vacancy-ordered double perovskite cesium hafnium bromide by r2SCAN => lowest Γ-point phonon frequency excluding acoustic modes (imaginary reported as negative) 31.64 cm^-1, orientationally averaged electronic relative permittivity εr,∞ 3.140, direction-averaged n(0) 1.772, optical anisotropy Δn (ne − no) 0.000
ferroselite (iron diselenide), (101) face, outermost layer Se, subsurface Fe by r2SCAN => vertical relaxation of surface selenium (negative towards the centre of the slab) -0.07 Å
Ca3Au4Bi (R-3m) by r2SCAN => C_abs/V of a small sphere in water (400–700 nm) 19 μm²/μm³, C_abs/V of a small sphere in water (700–1350 nm) 4.7 μm²/μm³
holmium nickel silicide (Ho₃Ni₂Si₃) (No. 63) by r2SCAN => volume 17.8 Å^3/atom
RuNiAgAl2 (I4mm), +2.25% biaxial strain in the (001) plane by optB86b-vdW => mean density of states in a window of roughly ±0.2 eV centred on EF 0.424 states/eV per atom, elastic strain energy 9.495 meV per atom, average in-plane stress (tensile positive) 4.971 GPa
copper nickel tin sulfide (CuNiSnS₄) (No. 74) by r2SCAN => E_f -0.45 eV atom⁻¹
Zn2AlSbS2 (Cmc21), carriers: electrons by full matrix elements in PBEsol, on HSE06's bands => electron mobility μe (full matrix elements) 770 cm²/Vs
yttrium uranium carbide (YU₂C₃) (No. 139) by r2SCAN => modulus of rigidity 77 GPa, Young's modulus E 198 GPa